DFT results

Crystal  Space group  Theory  Result
MoIr3  P63/mmc  r²SCAN  volume of the unit cell 115.0 Å³; number of formula units Z 2; volume per atom 14.38 Å³
SnGeHf₂O₈  No. 35  PBE  cell volume (24 atoms) 288.0 Å³
Sc3Se2  R-3m  r²SCAN  cell volume V (hexagonal axes, Z = 3) 328.1 Å³
Ba₅Mg₄Ag₄  No. 87  r²SCAN  unit-cell volume 849.4 Å³; number of formula units Z 2